Simulation summary

rhombohedral Ti<sub>2</sub>SbTe<sub>2</sub> (space group R-3m) / r2SCAN+rVV10 / relaxation strain of the exfoliated layer -0.2 % / layer-to-layer distance in the crystal 9.87 Å / closest interlayer contact distance 3.90 Å
CaLaPd4Ga2 (space group P-6m2), (11-20) surface, 6.5 Å film / HSE06 / electron work function 3.5 eV
monoclinic C<sub>6</sub>H<sub>16</sub>Br<sub>4</sub>N<sub>2</sub>Pb (space group P2<sub>1</sub>/c) / r2SCAN+rVV10 / hole density-of-states effective mass 1.2 m0 / VB effective density of states at 300 K 3.2e+19 per cm³ / VB1–VB2 splitting 0.70 eV
orthorhombic La<sub>2</sub>VN<sub>3</sub> (space group Immm) / r2SCAN / magnetic moment 0.0 μB per atom
Sr2Sn (space group Fm-3m), at 4 GPa / HSE06 / theoretical direct band gap 0.758 eV
tetragonal ordered In<sub>0.5</sub>Al<sub>0.5</sub>P (space group P-4m2), absolute temperature 300 K / r2SCAN / lattice contribution to the thermal conductivity parallel to a 42 W/mK / b-direction phonon thermal conductivity k<sub>ph</sub> 42 W/mK / κ<sub>ph</sub> ∥ c 28 W/mK
Sr2Ca2Ni3C5 (space group C2/m) / r2SCAN / G 32.7 GPa / Young's modulus E 86.4 GPa / Poisson's ratio 0.32 / calculated density 4.13 g/cm^3 / modulus of hydrostatic compression 80.0 GPa / A^U 2.6
orthorhombic Ta<sub>2</sub>NbMoS<sub>8</sub> (space group Pmm2), bromine at the sulfur position (next to 2 Mo and 1 Ta), 1/16 substitution / r2SCAN+D3(BJ) / substitution energy -0.1 eV
monoclinic RuAsTe (space group P2<sub>1</sub>/c), hydrogen interstitial, growth conditions most conducive to defect formation / r2SCAN with HSE06 band edges / defect formation energy of the +1 charge state for E<sub>F</sub> at the valence band edge 0.66 eV / defect formation energy of the 0 charge state for E<sub>F</sub> at the valence band edge 2.28 eV / defect formation energy of the -1 charge state for E<sub>F</sub> at the valence band edge 3.96 eV
tetragonal Rb<sub>2</sub>MnSnS<sub>4</sub> (space group I-4) / r2SCAN+rVV10 / max. atomic-sphere spin moment m<sub>s</sub> 4.16 Bohr magnetons
cubic RuTe<sub>2</sub>(100)/matlockite-type BaHBr(001) / r2SCAN+rVV10 / work of separation W<sub>sep</sub> 0.55 J/m^2 / shortest film–substrate distance 3.02 Å / interface dipole barrier 0.71 eV
hexagonal VNi<sub>6</sub>Cu<sub>2</sub> (space group P-62m) / r2SCAN / electronic density of states at the Fermi level N(E<sub>F</sub>) 0.65 per eV per atom